First-principles data

Q: What does r2SCAN meta-GGA give for Y3Ir2In3 (P-62m)?
A: The states at Fermi level with spin-orbit coupling is 0.54 per eV per atom.

Task: estimate the r2SCAN meta-GGA result for ThGe (Fm-3m).
Answer: states at Fermi level with spin-orbit coupling 0.18 per eV per atom

Q: What does r2SCAN meta-GGA give for ZrPdPt4 (Cmcm)?
A: The states at Fermi level with spin-orbit coupling is 0.58 per eV per atom.

Q: What does r2SCAN meta-GGA give for Nb5Ge2Sb (I4/mcm)?
A: The states at Fermi level with spin-orbit coupling is 0.52 per eV per atom.